- CsSnF3 [R3m]: r2SCAN+rVV10 unit-cell volume (hexagonal axes, 15 atoms) 327.8 Å³, volume per atom 21.85 Å³
- Cs₂Y₂USe₆ [C2/m]: r2SCAN+rVV10 unit-cell volume 761.2 Å³, number of atoms in the cell 22, volume per atom 34.60 Å³
- TiMoMgC [P6₃mc]: HSE06 unit-cell volume (8 atoms) 115.9 Å³
- Ac₄NiAl₃O₁₂ [I4/mmm]: r2SCAN+U unit-cell volume 465.6 Å³, number of atoms in the cell 40
- TaC2 [P6/mmm]: r2SCAN unit-cell volume (3 atoms) 27.58 Å³
- ordered Cd₀.₄Zn₀.₆S₀.₈Se₀.₂ [Imm2]: HSE06 unit-cell volume (20 atoms) 453.4 Å³, volume per atom 22.67 Å³
- La2C2N4ClF [Pm]: PBEsol unit-cell volume 148.5 Å³, number of atoms in the cell 10
- ordered In₀.₂₅Al₀.₇₅Bi [Cm]: r2SCAN+D4 unit-cell volume (16 atoms) 537.8 Å³
- BaAgBi [P6₃/mmc]: PBE unit-cell volume 204.9 Å³, number of atoms in the cell 6
- BaAcSbO4 [I4mm]: r2SCAN unit-cell volume 269.2 Å³, number of atoms in the cell 14, volume per atom 19.23 Å³
- Ca₂TiSiSe₂O₁₂ [C2]: PBEsol unit-cell volume (36 atoms) 414.9 Å³
- HgCdSeTe [Pmm2]: PBE unit-cell volume 133.5 Å³, number of formula units Z 1
- Sr2ScTaO6 [P4/mmm]: PBE unit-cell volume (10 atoms) 136.6 Å³
- A15 Mo₃Sn [Pm-3n]: r2SCAN unit-cell volume 132.1 Å³, number of atoms in the cell 8, volume per atom 16.51 Å³
- Os [P6₃/mmc]: r2SCAN unit-cell volume 28.09 Å³, number of atoms in the cell 2
- Heusler LuCu2In [Fm-3m]: PBE unit-cell volume (Z = 4) 284.1 Å³
- LiMnPO [Pmma]: r2SCAN unit-cell volume 105.7 Å³, number of formula units Z 2
- HfFe₄Ni [F-43m]: PBEsol unit-cell volume 294.6 Å³, number of formula units Z 4
- Sc₄MgHfOs₄ [P4/m]: PBEsol unit-cell volume 170.6 Å³, number of formula units Z 1
- cubic Ag₂O: PBE unit-cell volume 111.3 Å³, number of formula units Z 2
- Ru₂PtAl₃ [P4/mmm]: HSE06 unit-cell volume (Z = 1) 80.61 Å³
- AlPO₄ [P2₁]: r2SCAN+rVV10 unit-cell volume 175.0 Å³, number of atoms in the cell 12
- GeTe₂ [I-42d]: r2SCAN+rVV10 unit-cell volume 406.1 Å³, number of atoms in the cell 12
- ZnSc2In [Pmmm]: WC unit-cell volume 78.92 Å³, number of formula units Z 1
- Ga₃Se₂S [Cm]: LDA unit-cell volume (Z = 4) 547.1 Å³
- La₂NAs [P3m1]: PBEsol unit-cell volume 113.1 Å³, number of atoms in the cell 4, volume per atom 28.28 Å³
- Zn2AlIn3Si2N8 [C2]: SevenNet-0+D3(BJ) (machine-learned potential) unit-cell volume 393.3 Å³, number of formula units Z 2
- HgZn2S3 [Imm2]: Stillinger-Weber (force field) unit-cell volume (Z = 2) 257.1 Å³
- Ca₄IrAl₃Si₂ [Amm2]: r2SCAN unit-cell volume (20 atoms) 467.0 Å³, volume per atom 23.35 Å³
- Hg2P2Se6 [C2/c]: r2SCAN+rVV10 unit-cell volume (Z = 4) 1019 Å³
- CaGeO3 [Cmcm]: PBEsol unit-cell volume (Z = 4) 207.6 Å³, volume per atom 10.38 Å³
- Ca₃HfZr₂O₉ [Cmmm]: PBEsol unit-cell volume 410.0 Å³, number of formula units Z 2